| Compound | Symmetry | Case | Functional | Total magnetic moment change ΔM upon vacancy formation [Bohr magnetons] |
|---|---|---|---|---|
| As₂Ca₃Mg₂Te₂ | R3̄m | neutral tellurium vacancy (V_Te) | r²SCAN+rVV10 | 0.00 |